Calculated properties

monoclinic AlNbO4 | r²SCAN | cell volume (Z = 4) 282.1 Å³
Pt2P3N (space group P21) | PBEsol | cell volume 167.2 Å³ | number of formula units Z 2 | volume per atom 13.94 Å³
PrNiSi (space group I41md) | SevenNet-0 (machine-learned potential) | cell volume (12 atoms) 238.1 Å³ | volume per atom 19.84 Å³
AuCuCl2 (space group P3m1) | PBE | cell volume 89.97 Å³ | number of formula units Z 1
LaNi (space group Cmcm) | PBE0 | cell volume (8 atoms) 183.6 Å³ | volume per atom 22.95 Å³
Zr2TiTe2 (space group I4/mmm) | r²SCAN+D4 | cell volume 250.7 Å³ | number of formula units Z 2
GaVO3 (space group P-1) | r²SCAN+U | cell volume 108.7 Å³ | number of formula units Z 2
MgSnZn2O4 (space group P3m1) | PBE | cell volume (Z = 1) 110.9 Å³ | volume per atom 13.86 Å³